Simulation summary

r2SCAN+rVV10 gives α-NbO2 (space group I41/a) a total spin moment of 0.00 μB/formula unit. r²SCAN gives monoclinic Cs<sub>3</sub>InO<sub>3</sub> (space group C2/m) a total spin moment of 0.00 μB/formula unit. r²SCAN gives Tl2SiO3 (space group P4/n) a total spin moment of 0.00 μB/formula unit. r2SCAN+rVV10 predicts that MgHg2CdTe4 (space group I-42m) has a total spin moment of 0.00 μB/formula unit. r²SCAN gives rhombohedral Sc<sub>2</sub>SiS (space group R-3m) a total spin moment of 0.00 μB/formula unit. r²SCAN gives orthorhombic TbHf<sub>3</sub>Ni<sub>4</sub> (space group Pmm2) (remark: 4f moments left out) a total spin moment of 0.00 μB/formula unit. revPBE gives orthorhombic CrMnO<sub>4</sub> (space group Cmmm) (remark: other calculations of this phase find no net moment) a total spin moment of 0.94 μB/formula unit. r2SCAN+rVV10 gives tetragonal RbBrCl<sub>4</sub> (space group I4/mcm) a total spin moment of 0.00 μB/formula unit. r2SCAN+U predicts that triclinic FeZrF<sub>6</sub> (space group P-1) has a total spin moment of 0.00 μB/formula unit. HSE06+D3 gives rhombohedral Ni<sub>6</sub>O<sub>5</sub>F<sub>2</sub> (space group R-3m) a total spin moment of 0.00 μB/formula unit. HSE gives thortveitite-type Mg<sub>2</sub>P<sub>2</sub>O<sub>7</sub> a total spin moment of 0.00 μB/formula unit. GGA-PBE gives tetragonal LaRhIn<sub>5</sub> (space group P4/mmm) a total spin moment of 0.00 μB/formula unit. r²SCAN gives tetragonal Ta<sub>2</sub>RuB<sub>2</sub> (space group I4/mmm) a total spin moment of 0.00 μB/formula unit. r2SCAN+rVV10 predicts that triclinic CsAg<sub>2</sub>TcBr<sub>8</sub> (space group P-1) has a total spin moment of 0.00 μB/formula unit. HSE06+D3 predicts that triclinic (Br<sub>2</sub>)(ICl)<sub>2</sub> (space group P-1) has a total spin moment of 0.00 μB/formula unit. r²SCAN predicts that rutile CrO<sub>2</sub> (space group P4<sub>2</sub>/mnm) has a total spin moment of 2.00 μB/formula unit. r²SCAN gives AgBC4N4 (space group P-43m) a total spin moment of 0.00 μB/formula unit. r²SCAN predicts that monoclinic Fe<sub>2</sub>TiSi (space group Cm) has a total spin moment of 3.17 μB/formula unit. r2SCAN+rVV10 predicts that Mn2O3F (space group Cmcm) has a total spin moment of 0.00 μB/formula unit. GGA-PBEsol gives PtNi6 (space group C2/m) a total spin moment of 3.99 μB/formula unit. r²SCAN predicts that monoclinic FePt<sub>2</sub>Pd<sub>6</sub> (space group C2/m) (remark: another spin order may be lower) has a total spin moment of 5.77 μB/formula unit. r²SCAN gives NiPd7 (space group Fm-3m) a total spin moment of 3.41 μB/formula unit. rSCAN gives brucite-type H<sub>2</sub>NiO<sub>2</sub> (remark: other calculations of this phase find no net moment) a total spin moment of 2.0 μB/formula unit. r2SCAN+rVV10 predicts that MnC3Se (space group P-3m1, no. 164) has a total spin moment of 0.00 μB/formula unit.